Calculated properties

monoclinic Li₂MoO₃(OH)₂ in Cc, no. 9
functional: r²SCAN+rVV10
E_f: -1.85 eV per atom

hexagonal Zr₅Sn₃H in P6₃/mcm, no. 193
functional: r2SCAN meta-GGA
E_f: -0.60 eV per atom